First-principles data

wolframite-type MoMnO4; r2SCAN+DMFT at 600 K; share of the density of states projected onto magnetic ions at the poorer edge of that gap: 1 %
PdAs2F12 [P-1, No. 2]; PBEsol+DMFT at 600 K; share of the density of states projected onto magnetic ions at the poorer edge of that gap: 87 %